First-principles data

Calculations on SrVAlS<sub>4</sub> (No. 125) with HSE yield a cell volume V (Z = 2) of 339.4 Å³.